Pm6ZnS4 [Cmcm] by r2SCAN+rVV10 → volume of the conventional unit cell 1098 Å³, number of formula units Z 4
SrLa3GeSe3 [Pm-3m] by r2SCAN → conventional cell volume (8 atoms) 236.7 Å³
MnAu2Sn6 [Immm] by r2SCAN → unit cell volume 441.8 Å³, number of atoms in the cell 18, volume per atom 24.54 Å³
YAgAl [C2/m] by r2SCAN → cell volume V 258.4 Å³, number of atoms in the cell 12
MgZr5Zn4 [P4/mmm] by PET-OMAD-S (machine-learned potential) → volume of the conventional unit cell 185.5 Å³, number of atoms in the cell 10
LaAl3O6 [R3] by PBE → cell volume (hexagonal axes) 309.9 Å³, number of atoms in the cell 30
Bi3InO6 [Cmc21] by r2SCANh → unit cell volume (Z = 4) 635.6 Å³
AuSn2 [Pnnm] by PBEsol → volume of the conventional unit cell 148.7 Å³, number of formula units Z 2
NbAuAl2 [P4/mmm] by r2SCAN → unit cell volume (Z = 1) 64.40 Å³
Pb4CdS3Se2 [R3m] by PBEsol → unit-cell volume (hexagonal axes) 764.2 Å³, number of formula units Z 3
Mg2Hg2ZnSe5 [Imm2] by PET-MAD-S 1.6 (machine-learned potential) → volume of the conventional unit cell 537.6 Å³, number of atoms in the cell 20, volume per atom 26.88 Å³
rock-salt SnSb [Fm-3m] by MACE-MPA-0 (machine-learned potential) → cell volume V 234.7 Å³, number of formula units Z 4, volume per atom 29.34 Å³